Calculated properties

a-As20Si27Te53; r²SCAN+rVV10 (remark: a learned potential made the glass); vibrational entropy at 300 K 4.83 k_B per atom; ZPVE 30.7 meV per atom
amorphous W50N30Si20; r2SCAN (remark: a learned potential made the glass); vibrational entropy at 300 K 2.98 k_B per atom; ZPVE 57.3 meV per atom
a-Al0.75Hf0.1Zr0.1La0.05O1.6; r²SCAN+rVV10 (remark: a learned potential made the glass); vibrational entropy at 300 K 1.83 k_B per atom; ZPVE 83.8 meV per atom
a-Ge33Se51Te16; r²SCAN+rVV10 (remark: a learned potential made the glass); vibrational entropy at 300 K 4.96 k_B per atom; ZPVE 26.8 meV per atom
amorphous La61Si20Hf14Ta5 oxide; r²SCAN+rVV10 (remark: a learned potential made the glass); vibrational entropy at 300 K 2.72 k_B per atom; ZPVE 65.0 meV per atom
Al5B14Co74Si7 amorphous alloy; r2SCAN (remark: a learned potential made the glass); vibrational entropy at 300 K 3.04 k_B per atom; ZPVE 47.8 meV per atom
a-Zr0.64Ti0.36O2; r²SCAN+rVV10 (remark: a learned potential made the glass); vibrational entropy at 300 K 2.16 k_B per atom; ZPVE 70.8 meV per atom
amorphous C61B24N15 at 3.048 g/cm³; r²SCAN+rVV10 (remark: a learned potential made the glass; the glass is under strong stress); vibrational entropy at 300 K 0.542 k_B per atom; ZPVE 160 meV per atom
a-In0.54Al0.25W0.12Zn0.09O1.635; r²SCAN+rVV10 (remark: a learned potential made the glass); vibrational entropy at 300 K 2.45 k_B per atom; ZPVE 69.8 meV per atom
a-Al0.61Zr0.31Hf0.08O1.695; r²SCAN+rVV10 (remark: a learned potential made the glass); vibrational entropy at 300 K 1.88 k_B per atom; ZPVE 81.2 meV per atom
B10Co55Fe35 amorphous alloy; r2SCAN (remark: a learned potential made the glass); vibrational entropy at 300 K 3.30 k_B per atom; ZPVE 42.7 meV per atom
a-As30Ge33Sb6Te31; r²SCAN+rVV10 (remark: a learned potential made the glass); vibrational entropy at 300 K 5.09 k_B per atom; ZPVE 24.1 meV per atom
a-Si0.25Te0.75; r²SCAN+rVV10 (remark: a learned potential made the glass); vibrational entropy at 300 K 5.29 k_B per atom; ZPVE 27.2 meV per atom
amorphous Si20Te50S30; r²SCAN+rVV10 (remark: a learned potential made the glass); vibrational entropy at 300 K 4.67 k_B per atom; ZPVE 36.0 meV per atom
a-Si0.91Y0.09OxNy (N/(N+O) = 0.17); r²SCAN+rVV10 (remark: a learned potential made the glass); vibrational entropy at 300 K 1.65 k_B per atom; ZPVE 103 meV per atom
amorphous Ti58Ta42 oxide; r²SCAN+rVV10 (remark: a learned potential made the glass); vibrational entropy at 300 K 2.21 k_B per atom; ZPVE 73.8 meV per atom
a-Si0.58H0.42 (1.776 g/cc); r²SCAN+rVV10 (remark: a learned potential made the glass); vibrational entropy at 300 K 1.83 k_B per atom; ZPVE 121 meV per atom
a-Si0.95Al0.05OxNy (N/(N+O) = 0.37); r²SCAN+rVV10 (remark: a learned potential made the glass); vibrational entropy at 300 K 1.48 k_B per atom; ZPVE 107 meV per atom
amorphous Ge44Si23Te20Se13; r²SCAN+rVV10 (remark: a learned potential made the glass); vibrational entropy at 300 K 4.28 k_B per atom; ZPVE 33.8 meV per atom
a-As22Te78; r²SCAN+rVV10 (remark: a learned potential made the glass); vibrational entropy at 300 K 5.98 k_B per atom; ZPVE 18.2 meV per atom
amorphous B67Si24N9 at 2.292 g/cm³; r²SCAN+rVV10 (remark: a learned potential made the glass); vibrational entropy at 300 K 1.34 k_B per atom; ZPVE 103 meV per atom
amorphous Si oxynitride with 20% N; r²SCAN+rVV10 (remark: a learned potential made the glass); vibrational entropy at 300 K 1.53 k_B per atom; ZPVE 106 meV per atom
a-Zn0.56Ga0.29Zr0.15O1.295; r²SCAN+rVV10 (remark: a learned potential made the glass); vibrational entropy at 300 K 2.60 k_B per atom; ZPVE 63.2 meV per atom
W76Zr24 amorphous alloy; r2SCAN (remark: a learned potential made the glass; some cells are partly ordered); vibrational entropy at 300 K 4.58 k_B per atom; ZPVE 25.5 meV per atom